Simulation summary

compound & space group & functional & remark & result \\
\hline
CoAgCu & P3m1, No. 156 & DFT (PBE) & not the ground state & total magnetic moment 1.56 μB per formula unit \\
Ag7(SeO4)4 & C2, No. 5 & r2SCAN meta-GGA & - & total magnetic moment 1.00 μB per formula unit \\
Na4Ni3ZnF12 & Im-3m & PBE+U & another spin order may be lower & net magnetic moment 2.0 μB/formula unit \\
CrZn3Tl2Se4 & P-4m2 & DFT-LDA & another spin order may be lower & net magnetic moment per f.u. 3.96 μB \\